DFT results

KCu4S3 in P4/mmm, no. 123; HSEsol; volume of the conventional unit cell: 135.4 Å³; number of formula units Z: 1
rock-salt silicon carbide; GFN1-xTB (tight binding); volume of the conventional unit cell: 73.89 Å³; number of formula units Z: 4
Hf2OsSi2 in P4/mbm, no. 127; r²SCAN; volume of the conventional unit cell (Z = 2): 161.9 Å³
Ta2CN in P3m1, no. 156; r²SCAN+D3(BJ); volume of the conventional unit cell (4 atoms): 53.42 Å³; volume per atom: 13.35 Å³
PtNiSi in F-43m, no. 216; GGA-PBE; volume of the conventional unit cell: 176.8 Å³; number of formula units Z: 4
GaAl4N2As3 in R3m, no. 160; GGA-PBEsol; volume of the conventional unit cell (hexagonal axes): 529.1 Å³; number of formula units Z: 3; volume per atom: 17.64 Å³
ScInN2 in P3m1, no. 156; MS2; volume of the conventional unit cell: 60.20 Å³; number of formula units Z: 1; volume per atom: 15.05 Å³
chalcopyrite CuBS2; PET-OMat-S (machine-learned potential); volume of the conventional unit cell: 227.2 Å³; number of atoms in the cell: 16
TlV3O9 in C2/c, no. 15; r²SCAN; volume of the conventional unit cell: 902.2 Å³; number of formula units Z: 4
Rb2KSbF6 in Fm-3m, no. 225; r²SCAN; volume of the conventional unit cell: 822.4 Å³; number of formula units Z: 4
RuIrO4 in Cmmm, no. 65; PET-OMat-S (machine-learned potential); volume of the conventional unit cell: 129.5 Å³; number of atoms in the cell: 12
SrGaTaS5 in C2/c, no. 15; GGA-PBEsol; volume of the conventional unit cell: 728.4 Å³; number of atoms in the cell: 32
Cs4OIBr in P21/m; r²SCAN+rVV10; volume of the conventional unit cell: 595.0 Å³; number of formula units Z: 2
SiGe4C in Cm, no. 8; AM05; volume of the conventional unit cell: 459.4 Å³; number of atoms in the cell: 24
In in I4/mmm; PET-OMat-S (machine-learned potential); volume of the conventional unit cell: 55.02 Å³; number of atoms in the cell: 2
InTaO4 (indium tantalate) in Cmmm, no. 65; GGA-PBEsol; volume of the conventional unit cell (12 atoms): 148.6 Å³
ordered Zr0.5Ti0.5F3 in Fm-3m, no. 225; r²SCAN; volume of the conventional unit cell (32 atoms): 553.0 Å³; volume per atom: 17.28 Å³
Li2AlGaO4 in Pc, no. 7; SevenNet-l3i5 (machine-learned potential); volume of the conventional unit cell: 173.3 Å³; number of atoms in the cell: 16
Cs2Co2Sn3O10 in C2/m, no. 12; r²SCAN; volume of the conventional unit cell: 450.2 Å³; number of formula units Z: 2
Co2Pt3Cu7 in Cmmm, no. 65; r²SCAN; volume of the conventional unit cell: 302.8 Å³; number of atoms in the cell: 24
InGaScAlO6 in R3, no. 146; GGA-PBEsol; volume of the conventional unit cell (hexagonal axes): 318.1 Å³; number of formula units Z: 3
Sc2Sb2S3Te3 in Cm, no. 8; GGA-PBEsol; volume of the conventional unit cell: 535.4 Å³; number of formula units Z: 2; volume per atom: 26.77 Å³
TiTaC2 in R-3m, no. 166; r²SCAN; volume of the conventional unit cell (hexagonal axes, 12 atoms): 127.8 Å³; volume per atom: 10.65 Å³
CO2-III in Cmce; rev-vdW-DF2; volume of the conventional unit cell: 171.9 Å³; number of formula units Z: 4